crystal; symmetry; case; method; remark; result
Tl2ScGaI6; R3; -; r2SCAN+rVV10; -; "energy above hull 72 meV/atom; cohesive energy 2.95 eV/atom; density 5.34 g/cm³; formation energy with spin-orbit coupling -0.837 eV/atom"
CsOH·3H2O; P21/c; -; r2SCAN+rVV10; -; "elastic constant (C44) 8.2 GPa; elastic constant (C55) 7.1 GPa; elastic constant (C66) 3.8 GPa; elastic constant (C15) -0.4 GPa; elastic constant (C25) -1.0 GPa; elastic constant (C35) 1.1 GPa"
PdCuBiO; P4/nmm; -; r2SCAN+SOC; -; volume 19 Å³ per atom
AgHg2InSe4; Cm; In-site vacancy, in the growth regime where the defect forms most readily; r2SCAN+rVV10 with HSE06 band edges; -; "formation energy with Fermi level at valence band top (charge +1) 1.05 eV; formation energy with Fermi level at valence band top (charge 0) 1.27 eV; formation energy with Fermi level at valence band top (charge -1) 1.74 eV"
Sc2HfRh; P4/mmm; -; r2SCAN; -; "energy above hull 101 meV/atom; cohesive energy 5.42 eV/atom; density 7.75 g/cm³; formation energy with spin-orbit coupling -0.452 eV/atom"
Sc3B; R-3m; -; r2SCAN; -; density of states within about 0.4 eV of the Fermi level 1.445 states/eV per atom
In4GaB2P7; Imm2; with the lattice vectors of In4GaB2As7; HSEsol; -; theoretical smallest direct gap 0.936 eV
Pd2PtSe6; C2/m; -; r2SCAN+rVV10; -; "electrons per atom (filled shells, Pd 4d) 8.7; band centre from the Fermi level (filled shells, Pd 4d) -4.26 eV; electrons per atom (filled shells, Pt 5d) 8.4; band centre from the Fermi level (filled shells, Pt 5d) -4.32 eV; electrons per atom (filled shells, Se 4p) 4.3; band centre from the Fermi level (filled shells, Se 4p) -3.42 eV"
barium calcium tungstate; I4/m; at 300 kelvin; r2SCAN; -; "frequency below which heat is carried (50%) 107 cm-1; frequency below which heat is carried (90%) 352 cm-1"
cobalt orthoborate kotoite; -; at 300 kelvin; r2SCAN+U; -; "frequency below which heat is carried (50%) 75 cm-1; frequency below which heat is carried (90%) 208 cm-1"
Ag2HfTe3; C2/m; -; r2SCAN+rVV10; -; "shear modulus 19.0 GPa; Young's modulus 49.6 GPa; Poisson ratio 0.30; density 7.82 g/cm³; hydrostatic bulk modulus 40.6 GPa; universal anisotropy index 0.80"
Y2Pd5Pt5; Pmmm; -; r2SCAN; -; resistivity times mean free path along worst axis 16.8 ×10⁻¹⁶ Ω m²
iridium pernitride; P2_1/c; conduction-band electrons; r2SCAN + spin-orbit coupling; The undoped crystal's own electrons and holes change the coefficient by 10 μV/K or more up to 10¹⁹ per cm³ at 600 K and up to 10²⁰ at 900 K, and the second set's often at heavier doping and lower temperature too. Those values, of which some even have their sign reversed, hang on the gap, and on giving electrons and holes the same relaxation time. r2SCAN usually makes a gap too narrow. HSE06 gives these bands a gap of 1.10 eV; "Seebeck coefficient at 300 K (doping 1e+18 per cm³) -668 μV/K; Seebeck coefficient at 300 K (doping 1e+19 per cm³) -470 μV/K; Seebeck coefficient at 300 K (doping 1e+20 per cm³) -274 μV/K; Seebeck coefficient at 300 K (doping 1e+21 per cm³) -101 μV/K"
AsTeSe glass (atomic ratio As:Te:Se = 10:30:60); -; -; r2SCAN+rVV10; a learned potential made the glass; density 4.84 g/cm³
RbAmPS4; P2_1/m; -; r2SCAN+rVV10; -; magnetisation 0.46 T
Rb2NaAl6F21; C2; O at the F position, 4c site at fractional coordinates (0.03, 0.65, 0.29), growth optimized for forming this defect; r2SCAN with HSE06 band edges; By its imaginary polar vibration the perfect crystal would distort at 0 K, and these numbers are for the undistorted form; formation energy with Fermi level in mid gap 1.30 eV
Rb2TlTaSe4; I-42m; -; r2SCAN+rVV10; -; "energy above hull 22 meV/atom; cohesive energy 4.00 eV/atom; density 5.46 g/cm³; formation energy with spin-orbit coupling -1.088 eV/atom"
La2IrPdAg; P4/nmm; 193Ir Mössbauer spectrum; r2SCAN; -; isomer shift against Ir metal (Ir) 3.58 mm/s
Mg6AuBi2 (10-10) surface; P-62m; slab thickness = 6.6 Å; HSE06; doubtful; density of states within about 0.2 eV of the Fermi level 0.168 states/eV per atom
MnFeB2 (0 1 0) surface; Amm2; slab thickness = 4.3 Å; r2SCAN; -; "density of states within about 0.2 eV of the Fermi level 0.339 states/eV per atom; spin polarisation near the Fermi level 27.50 %; largest spin moment on one atom 3.339 μB"
HfTaGeAs3; Pmm2; -; PBEsol; -; bulk modulus 137 GPa
ordered K1.5Na0.5MoO4; C2/c; -; r2SCAN; -; theoretical band gap 4.9 eV
RuZn7; Fm-3m; -; r2SCAN; -; density of states within about 0.2 eV of the Fermi level 0.464 states/eV per atom
Y2NiCu4Ga3; P-4m2; -; r2SCAN; -; "states at the Fermi level per eV per atom of its element (Y 4d) 0.90; states at the Fermi level per eV per atom of its element (Ni 3d) 0.80; states at the Fermi level per eV per atom of its element (Cu 3d) 0.14; states at the Fermi level per eV per atom of its element (Ga 4s) 0.049; states at the Fermi level per eV per atom of its element (Ga 4p) 0.66"